Computed values

With r²SCAN, we obtain for WC-type HfS (space group P-6m2, #187) (+2.4% (11-20) biaxial strain, out-of-plane dimension fixed) a density of states within about 0.2 eV of the Fermi level of 0.064 states/eV per atom, an energy relative to the unstrained cell of 22.32 meV/atom and a mean in-plane stress, positive in tension of 8.257 GPa.

With r²SCAN, we obtain for Ru5WTi4 (space group P4/mmm, #123) a formation energy of -0.61 eV/atom.

With PET-OMAD-S (machine-learned potential), we obtain for L12 Al3Ti(111) surface (slab thickness = 6.8 Å) a surface energy of 1.20 J/m2.

With r²SCAN, we obtain for SrHF3 (space group P21/c, #14) an energy above hull of 50 meV/atom, a cohesive energy of 4.54 eV/atom and a density of 3.56 g/cm³. Measurements on SrHF3 (phase not stated) find a density of 3.999 g/cm³.

With r²SCAN+U, we obtain for FeAgK2F6 (space group Fm-3m, #225) a volume of 15.8 Å³/atom.

With r²SCAN, we obtain for InNi2Sm2 (space group Cmmm, #65) (remark: metallic, and in good metals electrons carry most of the heat) a bulk over shear modulus of 2.29, a longitudinal sound speed of 3.87 km/s, a transverse sound speed of 2.03 km/s, a mean sound speed of 2.27 km/s, a Debye temperature of 244 K and a minimum lattice thermal conductivity of 0.58 W/(m K).

With r²SCAN+rVV10, we obtain for Gd4Sb3 (space group I-43d) a sizes of spin moments (with spin-orbit coupling, Gd) of 7.34 μB and a net spin moment (with spin-orbit coupling) of 30.88 μB per formula unit.

Calculations on PuBe2Ba2O6 (space group R-3m, #166) with r²SCAN yield a volume of 14.5 Å³/atom.

Calculations on NbCs3Cl7 (space group P4/mbm, #127) with r²SCAN+rVV10 shifted to the HSE06 gap yield a calculated onset above band gap of 1.98 eV, an onset of direct absorption at 10 per μm of 4.43 eV, a direct absorption at 589 nm of 0.00 per μm and an efficiency of an ideal solar cell 0.5 μm thick by direct absorption of 0.8 %.

With MACE-MPA-0 (machine-learned potential), we obtain for the (100) surface of Co4Ni5 (space group I4/mmm) (11.0 Å film) a surface energy of 2.69 J/m2.

With r²SCAN, we obtain for CoNi4 (space group I4/m) a magnetisation of 1.05 T and a spin polarisation at Fermi level of -77 %. Experiment gives Ni0.8Co0.2 (alloy, fcc, Fm-3m) a saturation magnetisation of 0.91 T.

With r²SCAN, we obtain for WTiSc (space group Imma, #74) a volume of 18.9 Å³/atom.

Calculations on a neutral manganese vacancy defect (VMn) in MnSiO3 clinopyroxene (4e site (0.25, 0.01, 0.48), under Mn-rich conditions) with r²SCAN+U yield a change of net moment of 3 μB.

With r²SCAN, we obtain for PtPd2V2 (space group Cmmm, #65) a resistivity times mean free path along worst axis of 20.1 ×10⁻¹⁶ Ω m².

With r²SCAN, we obtain for RuK3O3 (space group Cmcm, #63) a gap slope with pressure of 1.0 meV/GPa, a calculated gap slope with log volume of -0.03 eV, a calculated least direct gap slope with log volume of 0.12 eV, a log moment slope with log volume of 0.09 and a hydrostatic bulk modulus of 34.6 GPa.

Calculations on ordered Rb0.5Li0.5Te0.5S1.5 (space group Cmcm, #63) with r²SCAN+rVV10 yield an electron effective mass of 0.15 m_e.

Calculations on Al3Au3Ca (space group P21/m, #11) with r²SCAN yield a states at Fermi level with spin-orbit coupling of 0.36 per eV per atom.

Calculations on rock-salt CsBr (space group Fm-3m) with r²SCAN+rVV10 yield a mean Bader charge (Cs) of 0.83 e and a mean Bader charge (Br) of -0.83 e.

Calculations on electrons in LaAs2P (space group Pm) with HSE06 with spin–orbit coupling yield a Seebeck coefficient at 300 K (doping 1e+18 per cm³) of -5 μV/K, a Seebeck coefficient at 300 K (doping 1e+19 per cm³) of -123 μV/K and a Seebeck coefficient at 300 K (doping 1e+20 per cm³) of -42 μV/K.

With PBEsol0, we obtain for ordered Hf0.2Ti0.8S2 (space group C2/m, #12) (biaxial ε∥ = -0.8%, (001) plane) a calculated band gap of 1.32 eV.

With r²SCAN, we obtain for Tl6SeO12 (space group R-3, #148) a permittivity at 633 nm (ε1) of 6.4 and a permittivity at 633 nm (ε2) of 2.1.

With r²SCAN, we obtain for NbMnAs (space group P-62m) a volume of 15.2 Å³/atom.

Calculations on BaRh2P4O14(01-1) surface (space group P-1, #2) (O (out of RhO) termination above Rh (out of RhO) and O) with r²SCAN yield a surface energy of 0.92 J/m2.

With r²SCAN, we obtain for CoGe2 (space group Cmce) (+1.5% biaxial strain in the (001) plane) a volume of 14.4 Å³/atom.